r2SCAN meta-GGA run on KAgSc₂S₄ (R3m) finished: volume of the unit cell (hexagonal axes) = 526.8 Å³, number of formula units Z = 3
DFT (PBEsol) run on InGa₂AlSb₄ (R3m) finished: conventional cell volume (hexagonal axes) = 726.0 Å³, number of atoms in the cell = 24
HSE06 hybrid DFT run on AgBr₃ (R-3m) finished: volume of the unit cell (hexagonal axes) = 392.5 Å³, number of formula units Z = 3
r2SCANh run on Tl₄Sr₈PdNb₁₁O₃₉F (P4) finished: cell volume (64 atoms) = 926.1 Å³
r2SCAN meta-GGA run on SrMgZnF6 (P312) finished: unit cell volume (9 atoms) = 124.9 Å³, volume per atom = 13.88 Å³
DFT (PBE) run on GeSc₂SeTe₃ (Imm2) finished: cell volume (Z = 2) = 393.7 Å³
DFT (PBEsol) run on BeZnTeS (Cm) finished: unit cell volume (16 atoms) = 329.1 Å³, volume per atom = 20.57 Å³
r2SCANh run on silicon dicarbide (SiC₂) (P4₃2₁2) finished: unit cell volume = 99.00 Å³, number of formula units Z = 4
r2SCAN meta-GGA run on VNiB (Cmcm) finished: cell volume V (12 atoms) = 113.6 Å³
r2SCAN meta-GGA run on Sc₂PdPtZn (Cm) finished: unit cell volume (10 atoms) = 179.8 Å³
r2SCAN meta-GGA run on Fe4Ni5Rh4 (I4/m) finished: cell volume (Z = 2) = 317.7 Å³
r2SCAN meta-GGA run on BaPd2As4 (I4/mmm) finished: unit cell volume = 331.8 Å³, number of atoms in the cell = 14